Q: What does PBE0 give for Zn$_2$CaAs$_2$ [#164]?
A: The calculated E$_g$ is 1.9 eV.

Q: What does PBEsol give for ZnBaOPo [#186]?
A: The elastic modulus C$_{13}$ is 22.35 GPa, the elastic modulus C$_{33}$ is 61.18 GPa, the elastic modulus C$_{44}$ is 19.43 GPa, the ν (Hill average) is 0.292, the polycrystalline P-wave velocity is 3.254 km/s and the polycrystalline transverse sound velocity is 1.762 km/s.

Task: estimate the HSE06 result for Sr$_4$SbBr$_5$ [#12].
Answer: a 19.67 Å, b 4.650 Å and c 9.035 Å

Task: estimate the r2SCAN result for MnPd2Au [Fm-3m].
Answer: density of states at the Fermi level with spin-orbit coupling 0.24 per eV per atom

Task: estimate the PET-MAD-S 1.6 (machine-learned potential) result for Sr$_3$NF$_3$ [#11] (remark: without LO-TO splitting).
Answer: highest optical phonon frequency at Γ 435 cm⁻¹

Q: What does mBEEF give for NaCsPo [#129]?
A: The electron band mass is 0.22 m_e.

Task: estimate the r2SCAN and r2SCAN+rVV10 result for BiSbS3 [Pnma].
Answer: high-frequency dielectric constant 10.4, ionic part of the relative permittivity 37.3, RI 3.23, birefringence Δn 0.677, reflectivity below the band gap 0.278 and electronic polarizability volume 24.1 Å³ per formula unit

Q: What does r2SCAN and r2SCAN+rVV10 give for ZnS$_2$O$_6$F$_2$ [#147]?
A: The high-frequency dielectric constant is 2.33, the ionic part of the relative permittivity is 2.33, the RI is 1.53, the birefringence Δn is 0.069, the reflectivity below the band gap is 0.044 and the electronic polarizability volume is 10.4 Å³ per formula unit.

Q: What does r2SCAN give for RuAsP [#31] (600 K)?
A: The phonon frequency below which 50% of the heat is carried is 108 cm⁻¹ and the phonon frequency below which 90% of the heat is carried is 207 cm⁻¹.

Task: estimate the r2SCAN+rVV10 result for C5H13ClN2O2 [P21].
Answer: average Bader charge of C 0.47 e, average Bader charge of H 0.25 e, average Bader charge of O -1.28 e, average Bader charge of N -1.16 e and average Bader charge of Cl -0.78 e

Task: estimate the r2SCAN result for LaCs$_3$Sb$_2$O$_6$ [#164].
Answer: average Bader charge of Cs 0.82 e, average Bader charge of La 2.21 e, average Bader charge of Sb 1.70 e and average Bader charge of O -1.34 e

Q: What does r2SCAN+rVV10 give for the (001) surface plane of thallium chromate (Tl$_2$CrO$_4$) [#62] (without spin polarization)?
A: The surface formation energy is 0.3 J m-2.

Q: What does PET-OMAD-S (machine-learned potential) give for Cd$_2$Pt [#63]?
A: The lowest q = 0 optical phonon frequency ν$_{opt}$ (minus sign if imaginary) is 61.64 cm⁻¹.

Task: estimate the r2SCAN result for Al$_4$Au$_3$PtSr$_2$ [#115].
Answer: plasma energy 4.85 eV, root mean square (RMS) electron velocity on the Fermi surface 6.28 ×10⁵ m/s, electrical resistivity times electron MFP 14.0 ×10⁻¹⁶ Ω m², minimum plasma energy ħω_p 3.43 eV, largest principal value of ω$_p$ 5.42 eV and resistivity × MFP along the best axis 11.1 ×10⁻¹⁶ Ω m²

Task: estimate the r2SCAN result for In$_4$Ag$_3$MgBa$_2$ [#115].
Answer: modulus of elasticity in shear 15.6 GPa, elastic modulus (E) 41.9 GPa, Poisson's ratio ν 0.35, density 6.53 g/cc, inverse volume compressibility 45.0 GPa and A^U 0.69

Q: What does r2SCAN give for Sr3Ti2O5F4 [I4/mmm]?
A: The occupation n_3d per Ti atom is 2.0, the occupied Ti 3d band centre relative to the VBM is -3.82 eV, the occupation n_2p per O atom is 5.0, the occupied O 2p band centre relative to the VBM is -2.57 eV, the occupation n_2p per F atom is 5.7 and the occupied F 2p band centre relative to the VBM is -3.81 eV.